We ran r²SCAN+U on Ca3ZnCoO6 (C2/c) and found that its lattice vibrational entropy at 50 K is 8 J/(mol K), its lattice vibrational entropy at 100 K is 43 J/(mol K), its lattice vibrational entropy at 200 K is 134 J/(mol K), its lattice vibrational entropy at 298 K is 213 J/(mol K), its lattice vibrational entropy at 600 K is 383 J/(mol K) and its lattice vibrational entropy at 1000 K is 517 J/(mol K).